DFT results

- C1 Hf2 in #227: PBEsol with spin–orbit coupling intraband plasma frequency Ω_p 2.9 eV, rms Fermi velocity 0.41 ×10⁶ m/s, ω_log 20 meV, coupling-weighted RMS phonon energy 36 meV, electron-phonon coupling constant λ times mean square phonon energy 200 meV², λ-weighted median phonon energy 18 meV